DFT results

Crystal & Space group & Case & Method & Remark & Calculated band gap [eV] \\
\hline
Rb2HgGeO4 & I-4 & - & r2SCAN & - & 1.99 \\
Sm3AlC & Pm-3m & - & r2SCAN & 4f levels left out & 0.00 \\
cation-ordered orthorhombic ZnTiN$_2$ & - & - & G0W0 with spin-orbit coupling & - & 3.61 \\
Tl2LaBiSe4 & P2/m & - & HSE06 & - & 0.97 \\
Pt2AgS4 & P2/m & - & TPSS & - & 0.34 \\
Cr$_3$VTe$_8$ & P$\bar{1}$ & - & r2SCAN+rVV10 & - & 0.00 \\
LiTaS$_2$ & R3m & - & HSE06+D3 & - & 1.22 \\
Li$_3$MnTaO$_6$ & C2 & - & HSE06 & - & 3.78 \\
Hg$_3$BeS$_4$ & I$\bar{4}$2m & - & r2SCAN & - & 0.79 \\
NiTa$_2$O$_6$ & P4$_2$/mnm & geometry: r2SCAN+U & G₀W₀@HSE06 & - & 4.84 \\
La$_3$Ga$_2$AlCr$_2$O$_{12}$ & I$\bar{4}$2d & - & r2SCAN & - & 2.86 \\
Sc4Co & I4/m & +0.5% biaxial strain in the (100) plane & PBEsol & - & 0.00 \\
Nb$_4$S$_3$Se$_5$ & P3m1 & +2.4% strain along the [1$\bar{1}$00] axis, no transverse cell relaxation & rVV10 & - & 0.00 \\
C$_{10}$H$_{11}$ClN$_2$O$_2$S & P$\bar{1}$ & - & HSE06 & - & 3.86 \\
HfTi$_3$N$_4$ & Cmmm & - & r2SCAN+rVV10 & - & 0.00 \\
EuTmCuS3 & Cmcm & - & HSE06 & 4f levels left out & 1.50 \\